Computed values

crystal  symmetry  method  remark  result
BaNiC2O6  R-3m  PBEsol  not the ground state  cell volume (hexagonal axes) 353.6 Å³; number of atoms in the cell 30; volume per atom 11.79 Å³
orthorhombic HfTi₅O₁₂  Cmmm  HSE06  -  unit cell volume (36 atoms) 384.1 Å³
hexagonal ScS  P6₃/mmc  optB88-vdW  -  unit-cell volume 71.99 Å³; number of atoms in the cell 4; volume per atom 18.00 Å³
AlScInN3  P2/m  PBEsol  -  volume of the unit cell (12 atoms) 129.2 Å³
tetragonal Mg₈GeSb  P4mm  vdW-DF-cx  -  unit cell volume (10 atoms) 238.3 Å³
α-Zn₃V₂O₈  -  r²SCAN  -  volume of the unit cell (52 atoms) 575.6 Å³
Ba2CrTaO6  P63/mmc  r²SCAN  -  unit cell volume (40 atoms) 538.0 Å³
MgRuN2  R3m  SevenNet-l3i5 (machine-learned potential)  -  unit cell volume (hexagonal axes, 12 atoms) 152.4 Å³
hexagonal Rb₂ThSi₃O₉  P6₃/m  r²SCAN  -  unit cell volume 492.9 Å³; number of atoms in the cell 30
PbSiP2  I-42d  SCAN+rVV10  -  cell volume V 356.8 Å³; number of formula units Z 4
orthorhombic TaW₆  Fmmm  PBEsol  -  unit cell volume (28 atoms) 448.3 Å³
orthorhombic MgScGaS₄  Imma  PET-OMAD-S (machine-learned potential)  -  conventional cell volume (28 atoms) 554.2 Å³